palladium tin germanide (Pd8SnGe2) (C2/m, No. 12) by r²SCAN → formation energy relative to the convex hull 34 meV atom⁻¹, E_coh 4.44 eV atom⁻¹, DOS at EF 0.37 per eV per atom, band value of the electronic specific heat coefficient 9.7 mJ/(mol K²), ρ 10.78 g/cm^3, formation energy per atom including spin-orbit coupling -0.453 eV atom⁻¹
Y5Ru2Te2 (Cmce) by r2SCAN+rVV10 → formation energy relative to the convex hull 20 meV atom⁻¹, E_coh 5.34 eV atom⁻¹, DOS at EF 0.41 per eV per atom, band value of the electronic specific heat coefficient 8.73 mJ/(mol K²), ρ 6.44 g/cm^3, formation energy per atom including spin-orbit coupling -0.875 eV atom⁻¹
Nb-Mo-Mn compound Nb4Mo3Mn (P4/mmm, No. 123) by r²SCAN → formation energy relative to the convex hull 37 meV atom⁻¹, E_coh 5.80 eV atom⁻¹, DOS at EF 0.61 per eV per atom, band value of the electronic specific heat coefficient 11.52 mJ/(mol K²), ρ 9.04 g/cm^3
Ta5V (Cmmm) by PBEsol+DMFT → electronic specific heat coefficient Cel/T 23.028 mJ/(mol K²)
strontium calcium boride (SrCa2B18) (P4/mmm, No. 123) by r²SCAN → formation energy relative to the convex hull 0.0 meV atom⁻¹, E_coh 6.08 eV atom⁻¹, DOS at EF 0.013 per eV per atom, band value of the electronic specific heat coefficient 0.6 mJ/(mol K²), ρ 2.80 g/cm^3
Pt-Al-Sn compound Pt7AlSn2 (I4/mmm, No. 139) by r²SCAN → formation energy relative to the convex hull 66 meV atom⁻¹, E_coh 5.49 eV atom⁻¹, DOS at EF 0.48 per eV per atom, band value of the electronic specific heat coefficient 11.4 mJ/(mol K²), ρ 15.46 g/cm^3, formation energy per atom including spin-orbit coupling -0.468 eV atom⁻¹
Hf-Pt-Co compound HfPtCo4 (F-43m, No. 216) by PBEsol+DMFT → electronic specific heat coefficient Cel/T 84.60 mJ/(mol K²)
scandium zirconium iron silicide (ScZrFeSi2) (C2/m, No. 12) by r²SCAN → formation energy relative to the convex hull 23 meV atom⁻¹, E_coh 5.49 eV atom⁻¹, DOS at EF 0.49 per eV per atom, band value of the electronic specific heat coefficient 5.70 mJ/(mol K²), ρ 5.01 g/cm^3
Co-Mg-Al compound Co2MgAl (I4/mmm, No. 139) by PBEsol+DMFT → electronic specific heat coefficient Cel/T 6.340 mJ/(mol K²)
Co5Cu3 (R-3m) by PBEsol+DMFT → electronic specific heat coefficient Cel/T 173.60 mJ/(mol K²)
Nb3B4 (Immm) by PBEsol+DMFT → electronic specific heat coefficient Cel/T 5.201 mJ/(mol K²)
Ru-Ni-Al compound Ru4NiAl3 (P4/mmm, No. 123) by PBEsol+DMFT → electronic specific heat coefficient Cel/T 16.688 mJ/(mol K²)
Cr-Zn compound CrZn5 (Cmmm, No. 65) by PBEsol, quasi-harmonic to first order, at constant pressure, with the electrons' part, if any → constant-pressure heat capacity at 300 K calculated with PBEsol 150.0 J/(mol K)
Co4GeN (C2/c, No. 15) by r²SCAN → formation energy relative to the convex hull 173 meV atom⁻¹, E_coh 4.48 eV atom⁻¹, DOS at EF 0.49 per eV per atom, band value of the electronic specific heat coefficient 6.96 mJ/(mol K²), ρ 8.48 g/cm^3
B2PSb (I-42d, No. 122) by r²SCAN → lowest Γ-point phonon frequency excluding acoustic modes (imaginary reported as negative) 163.1 1/cm, average linear CTE at 300 K 3.771 10⁻⁶/K, α⊥c(300 K) 3.891 10⁻⁶/K, c-axis coefficient of thermal expansion (CTE) at 300 K 3.531 10⁻⁶/K, macroscopic Grüneisen parameter at 300 K 0.796, Cp at 300 K 67.00 J/(mol K)
aluminum chromium fluoride (AlCrF6) (R-3, No. 148) by r2SCAN+U → S_vib at 50 K 4.8 J/(mol K), S_vib at 100 K 28.0 J/(mol K), S_vib at 200 K 88.0 J/(mol K), S_vib at 298 K 142.4 J/(mol K), S_vib at 600 K 262.4 J/(mol K), S_vib at 1000 K 360.0 J/(mol K)
hafnium iron germanide (HfFeGe) (P4/nmm, No. 129), (001) facet, 12.4 Å thick film by PBEsol+DMFT → electronic specific heat coefficient Cel/T 2.982 mJ/(mol K²)
La-Ag-Al compound LaAgAl3 (I4mm, No. 107) by r²SCAN → formation energy relative to the convex hull 0.0 meV atom⁻¹, E_coh 3.99 eV atom⁻¹, DOS at EF 0.26 per eV per atom, band value of the electronic specific heat coefficient 3.05 mJ/(mol K²), ρ 5.16 g/cm^3
Sc-Ta-Fe compound Sc2TaFe2 (Cmmm, No. 65) by r²SCAN → formation energy relative to the convex hull 136 meV atom⁻¹, E_coh 5.03 eV atom⁻¹, DOS at EF 0.62 per eV per atom, band value of the electronic specific heat coefficient 7.25 mJ/(mol K²), ρ 7.29 g/cm^3, formation energy per atom including spin-orbit coupling 0.030 eV atom⁻¹
nickel selenide (Ni2Se3) (R-3c, No. 167), (10-11) facet, 7.5 Å thick film by PBEsol+DMFT → electronic specific heat coefficient Cel/T 11.930 mJ/(mol K²)
Ba6SrCuSn8O24 (Amm2, No. 38), element: Cu by harmonic phonons (r2SCAN, with PBEsol+U's Born charges) → high-to-low edge ratio of the lowest-lying vibrational band gap at the r2SCAN level (1 if no gap opens) 1.05, ZPVE (r²SCAN) 56.0 meV atom⁻¹, S_vib(298 K, r2SCAN) 928 J/(mol K), Cv (r2SCAN, harmonic, T = 298 K) 816 J/(mol K), r2SCAN Cu-projected mean phonon frequency ⟨ω⟩ 222 1/cm, mean force constant of Cu (r2SCAN) 245 N/m
strontium nickel tin nitride (SrNiSnN) (P4/nmm, No. 129) by PBEsol+DMFT → electronic specific heat coefficient Cel/T 3.412 mJ/(mol K²)
Ru-Ga compound RuGa3 (P4_2/mnm, No. 136) by r²SCAN → S_vib at 50 K 13.2 J/(mol K), S_vib at 100 K 44.8 J/(mol K), S_vib at 200 K 97.6 J/(mol K), S_vib at 298 K 134.0 J/(mol K), S_vib at 600 K 201.2 J/(mol K), S_vib at 1000 K 251.6 J/(mol K)
Zr-Ta-Mo compound ZrTaMo2 (Fm-3m, No. 225) by PBEsol+DMFT → electronic specific heat coefficient Cel/T 12.248 mJ/(mol K²)
ordered ScHf0.5Ti0.5RuCo (P4mm, No. 99), (1+1) SL by PBEsol+DMFT → electronic specific heat coefficient Cel/T 5.036 mJ/(mol K²)
Sr-In compound SrIn5 (P6/mmm, No. 191) by r²SCAN → formation energy relative to the convex hull 42 meV atom⁻¹, E_coh 2.60 eV atom⁻¹, DOS at EF 0.47 per eV per atom, band value of the electronic specific heat coefficient 6.60 mJ/(mol K²), ρ 6.59 g/cm^3
Pd-Pt-In compound Pd3Pt2In4 (C2/m, No. 12) by r²SCAN → formation energy relative to the convex hull 87 meV atom⁻¹, E_coh 4.21 eV atom⁻¹, DOS at EF 0.28 per eV per atom, band value of the electronic specific heat coefficient 5.85 mJ/(mol K²), ρ 12.46 g/cm^3, formation energy per atom including spin-orbit coupling -0.498 eV atom⁻¹
Ca-Pd-Al compound Ca2Pd2Al (Fdd2, No. 43) by r²SCAN → formation energy relative to the convex hull 15 meV atom⁻¹, E_coh 3.96 eV atom⁻¹, DOS at EF 0.45 per eV per atom, band value of the electronic specific heat coefficient 5.30 mJ/(mol K²), ρ 4.84 g/cm^3
SiC2N6H12F6 (C2/m, No. 12) by r2SCAN+rVV10 → CV,m at 50 K 62 J/(mol K), CV,m at 100 K 130 J/(mol K), CV,m at 200 K 235 J/(mol K), CV,m at 298 K 313 J/(mol K), CV,m at 600 K 448 J/(mol K), CV,m at 1000 K 532 J/(mol K)
tungsten manganese silicide (WMn2Si) (Fm-3m, No. 225), (110) facet, 6.1 Å thick film by PBEsol+DMFT → electronic specific heat coefficient Cel/T 25.188 mJ/(mol K²)
sodium plutonium chloride (NaPu5Cl12) (C2/m, No. 12) by r2SCAN+rVV10 → formation energy relative to the convex hull 75 meV atom⁻¹, E_coh 4.28 eV atom⁻¹, DOS at EF 0.71 per eV per atom, band value of the electronic specific heat coefficient 30.1 mJ/(mol K²), ρ 5.90 g/cm^3, formation energy per atom including spin-orbit coupling -2.237 eV atom⁻¹
lanthanum zinc nickel oxide (La2ZnNiO6) (R-3, No. 148) by r2SCAN+U → S_vib at 50 K 15 J/(mol K), S_vib at 100 K 56 J/(mol K), S_vib at 200 K 144 J/(mol K), S_vib at 298 K 217 J/(mol K), S_vib at 600 K 371 J/(mol K), S_vib at 1000 K 494 J/(mol K)